First-principles data

With r2SCAN meta-GGA, we obtain for Rh₅Ir [Amm2] a nearest neighbours (Rh–Ir) of 2.68 Å and a nearest neighbours (Rh–Rh) of 2.68 Å.